When Cr2Pd2AgAu3 [Fmmm] is calculated with LDA, the net spin moment is 1.04 μ_B/atom.